Simulation summary

(110) ε-Fe5Al8 surface; r2SCAN; r2SCAN E_ads(NH3, molecular) -0.76 eV
(100) Ba9In4H surface (space group I4/m, no. 87); r2SCAN; r2SCAN E_ads(NH3, molecular) -0.70 eV